Experimentally, ZrO2 (phase not stated) at ambient pressure has a standard entropy of 50.36 J/(mol K) (298 K). DFT-r2SCAN predicts that zirconium(IV) oxide (ZrO₂) in P4₂/nmc, no. 137 (pressurized to 10 GPa) has an entropy S at T = 298.15 K of 49.59 J/(mol K). DFT-r2SCAN predicts that delafossite silver aluminium oxide (AgAlO2) in R3̄m, no. 166 has an entropy S at T = 298.15 K of 69.64 J/(mol K).